Simulation summary

GAM gives PdCoSb4 [P21/c, no. 14] a unit cell volume (12 atoms) of 270.8 Å³.

rSCAN predicts that PbTaNO2 [P4/mmm, no. 123] has a cell volume of 66.67 Å³ and a number of atoms in the cell of 5.

r2SCAN+rVV10 predicts that CuMnOF2 [C2, no. 5] has a volume of the conventional unit cell (20 atoms) of 247.0 Å³.

r2SCAN gives ScIrSi [P-62m, no. 189] a unit cell volume (Z = 3) of 140.8 Å³.

MACE-MPA-0 (machine-learned potential) predicts that chalcopyrite CdGeAs2 [I-42d] has a cell volume (16 atoms) of 421.4 Å³ and a volume per atom of 26.33 Å³.

HSE06+D3(BJ) gives NS2 [Im-3] a volume of the conventional unit cell (Z = 12) of 733.4 Å³.

PBEsol predicts that TiWCP [R3m, no. 160] has a volume of the unit cell (hexagonal axes) of 149.4 Å³ and a number of formula units Z of 3.

r2SCAN predicts that CsRbKCdF5 [Imm2, no. 44] has a conventional cell volume (Z = 2) of 364.7 Å³.

MACE-MPA-0 (machine-learned potential) gives Lu2O2Cl5 [Cmmm] a unit cell volume (18 atoms) of 469.7 Å³.

PET-MAD-S 1.6 (machine-learned potential) gives BaHgF4 [R-3m] a unit cell volume (hexagonal axes) of 305.7 Å³, a number of formula units Z of 3 and a volume per atom of 16.98 Å³.

PBE+D3 gives YAu3 [Pmmn, no. 59] a volume of the unit cell (8 atoms) of 154.9 Å³.

PBEsol gives Li2Se2BiPS2 [Pm] a conventional cell volume of 517.8 Å³ and a number of formula units Z of 3.